SrB<sub>4</sub>O<sub>7</sub> (space group Pmn2<sub>1</sub>); rVV10; unit cell volume 206.6 Å³; number of formula units Z 2
MgIn<sub>3</sub>O (space group Pm-3m); r²SCAN; cell volume V (Z = 1) 110.5 Å³
Tl<sub>2</sub>CdSiTe<sub>4</sub> (space group I-42m); HSE; cell volume V (Z = 2) 523.2 Å³
TiSn2O6 (space group P-31m); GGA-PBEsol; unit-cell volume (9 atoms) 101.5 Å³
PtAuPb<sub>2</sub> (space group P-3m1); WC; cell volume V (4 atoms) 93.96 Å³; volume per atom 23.49 Å³
Ba<sub>4</sub>B<sub>11</sub>O<sub>20</sub>F (space group Cmc2<sub>1</sub>); BEEF-vdW; unit-cell volume (144 atoms) 1820 Å³
Ca<sub>2</sub>YO<sub>3</sub> (space group Immm); r²SCAN; conventional cell volume 164.3 Å³; number of formula units Z 2
NbSeO<sub>4</sub> (space group P-1); r2SCAN+rVV10; unit-cell volume 716.6 Å³; number of atoms in the cell 48; volume per atom 14.93 Å³
Ti<sub>3</sub>TaNb<sub>2</sub>GeSi<sub>2</sub> (space group Ima2); r²SCAN; cell volume 575.7 Å³; number of atoms in the cell 36; volume per atom 15.99 Å³
Ba<sub>4</sub>Ag<sub>2</sub>PbBi<sub>2</sub>Po<sub>2</sub>Te<sub>4</sub> (space group R-3m); r2SCAN+rVV10; unit cell volume (hexagonal axes) 1736 Å³; number of atoms in the cell 45
Ti<sub>3</sub>STe<sub>5</sub> (space group P3m1); r2SCAN+D3(BJ); unit-cell volume (9 atoms) 232.7 Å³
LaPdIn2Si (space group I4mm); GGA-PBEsol; unit cell volume (Z = 2) 218.4 Å³; volume per atom 21.84 Å³
Ba<sub>2</sub>ZrSnO<sub>6</sub> (space group P4/mmm); LDA; cell volume V (Z = 1) 140.8 Å³
CsTcBr3 (space group P63/mmc); r2SCAN+rVV10; cell volume V (Z = 2) 290.0 Å³
MoTiC<sub>2</sub> (space group P-6m2); PET-OMat-S (machine-learned potential); volume of the unit cell 48.04 Å³; number of formula units Z 1
SrMgZn<sub>2</sub>In<sub>2</sub> (space group P-3m1); r²SCAN; cell volume V (Z = 1) 142.2 Å³